[r2SCAN] Zr6ON2 (Pnnm), (010) slab: specific surface energy = 2.37 J/m2